DFT results

According to DFT-PBEsol, zinc-blende ZnO (+2.4% (001) biaxial strain) has a lowest q = 0 optical phonon frequency ν_opt (minus sign if imaginary) of 354.6 cm⁻¹, a lattice thermal conductivity (κ_xx + κ_yy + κ_zz)/3 at 300 K of 49.43 W/m·K, an in-plane (⊥ c) lattice thermal conductivity at 300 K of 49.42 W/m·K, a lattice thermal conductivity parallel to c (300 K) of 49.44 W/m·K and an average κ_L at 300 K (isotopically pure) of 54.92 W/m·K. Measurements on unstrained ZnO (P63mc) find a thermal conductivity of 60 W/(m K) (ceramic, 298 K, 0.5% porosity) and a thermal conductivity of 54 W/(m K) (single crystal, along c, 300 K). Measurements on unstrained ZnO (wurtzite, P63mc) find a thermal conductivity of 60 W/(m K) (in the basal plane). At the DFT-PBEsol level, YOs2Si2 in I4/mmm shows a D(E) averaged from about 0.2 eV below to about 0.2 eV above E_F of 0.569 states/eV per atom, a Drude plasma energy ħω_p averaged over directions of 4.976 eV, an ab-plane unscreened plasma frequency of 4.546 eV, a c-axis Drude plasma frequency of 5.738 eV, a product of resistivity and electron mean free path, averaged over directions of 11.15 10⁻¹⁶ Ω m² and an in-plane ρλ product of 12.97 10⁻¹⁶ Ω m².